DFT results

According to r²SCAN, ordered MgHf0.5Zr0.5 [P4mm, #99] has a shear modulus of 33.0 GPa, a Young's modulus of 83.7 GPa, a Poisson ratio of 0.27, a density of 5.80 g/cm³, a hydrostatic bulk modulus of 60.1 GPa and a universal anisotropy index of 5.4.